Simulation summary

r2SCAN gives Hf3Ir2In3 intermetallic (space group P-62m, No. 189) a conventional cell volume of 157.6 Å³ and a number of formula units Z of 1.

MACE-MPA-0 (machine-learned potential) predicts that GeZrO4 (space group P-4m2) has a conventional cell volume (Z = 1) of 66.26 Å³ and a volume per atom of 11.04 Å³.

PET-OMAD-S (machine-learned potential) gives rock-salt SrS a conventional cell volume of 212.7 Å³ and a number of formula units Z of 4.

r2SCANh predicts that the thallium copper tantalum sulfide TlCu2TaS4 (space group Ama2, No. 40) has a conventional cell volume (32 atoms) of 760.0 Å³.

HSE06+D3 gives RhSi4O10 (space group P4/ncc, No. 130) a conventional cell volume of 838.1 Å³, a number of formula units Z of 4 and a volume per atom of 13.97 Å³.

SevenNet-0 (machine-learned potential) predicts that ZrTiSnSiO8 (space group I-4m2) has a conventional cell volume (24 atoms) of 285.5 Å³ and a volume per atom of 11.90 Å³.

r2SCAN+rVV10 gives the tantalum oxide TaO2 (space group C2221, No. 20) a conventional cell volume (Z = 8) of 281.8 Å³.

r2SCAN gives the barium rhodium iridium boride Ba2Rh2IrB2 (space group Cmcm, No. 63) a conventional cell volume of 501.5 Å³ and a number of formula units Z of 4.

PBEsol predicts that PbInTlBr2I2 (space group Cm, No. 8) has a conventional cell volume (Z = 2) of 518.1 Å³.

PBE gives Cs5Ca2As3 (space group I4/mmm) a conventional cell volume of 804.8 Å³ and a number of formula units Z of 2.

r2SCAN+rVV10 gives Rh4Ni intermetallic (space group I4/m, No. 87) a conventional cell volume (Z = 2) of 130.1 Å³ and a volume per atom of 13.01 Å³.

r2SCAN predicts that the gallium chromium selenide GaCr2Se4 (space group Fd-3m, No. 227) has a conventional cell volume (56 atoms) of 1207 Å³.

PBEsol predicts that Pb2BiTaO6 (space group P4/mmm) has a conventional cell volume of 150.1 Å³, a number of atoms in the cell of 10 and a volume per atom of 15.01 Å³.

r2SCAN gives ZrTiMn4 intermetallic (space group F-43m, No. 216) (remark: doubtful) a conventional cell volume of 335.3 Å³ and a number of formula units Z of 4.

HSE06 gives Ta6TiVCo4 intermetallic (space group Amm2, No. 38) a conventional cell volume (Z = 2) of 354.4 Å³.

r2SCAN+rVV10 predicts that MoFe2Al (space group Fm-3m) has a conventional cell volume (16 atoms) of 195.0 Å³ and a volume per atom of 12.19 Å³.